DFT results

- LuRuZn₄ intermetallic (space group F4̄3m): PBEsol+DMFT largest persistent d-electron local moment in the paramagnet 0.192 μB, highest instantaneous on-site magnetic moment of the d electrons 1.446 μB, effective mass enhancement 1.146
- HfNbSe₂Te₂ (space group P3̄m1), keeping the HfTiSe₂Te₂ lattice: PBEsol+DMFT largest persistent d-electron local moment in the paramagnet 0.346 μB, highest instantaneous on-site magnetic moment of the d electrons 1.739 μB, effective mass enhancement 1.220
- MnFe3B4 (space group Pmm2), Zn substituting for Fe (site 3 of 3), 1 in 12: PBEsol+DMFT largest persistent d-electron local moment in the paramagnet 0.849 μB, highest instantaneous on-site magnetic moment of the d electrons 2.042 μB
- BaSrTiNbO₆ (space group F4̄3m), keeping the BaSrZrNbO₆ lattice: PBEsol+DMFT largest persistent d-electron local moment in the paramagnet 0.252 μB, highest instantaneous on-site magnetic moment of the d electrons 1.418 μB, effective mass enhancement 1.373